Calculated properties

formula & symmetry & functional & result \\
\hline
2-manganese tetraphosphide & - & r2SCAN & effective electron mass at 2° to the [110] direction 0.64 mₑ; effective electron mass at 18° to the [1−1−1] direction 1.6 mₑ; effective electron mass at 8° to the [1−11] direction 2.7 mₑ \\
Fe3 O13 P3 Pb1 & #11 & r2SCAN+U & me*[010] 1.5 mₑ \\